Crystal, Space group, Theory, Result
BiOsO4, Cmcm, HSE06 hybrid DFT, cell volume (Z = 4) 314.6 Å³; volume per atom 13.11 Å³
AgAu2Sn4, C2/m, r2SCAN meta-GGA, cell volume 338.9 Å³; number of atoms in the cell 14; volume per atom 24.21 Å³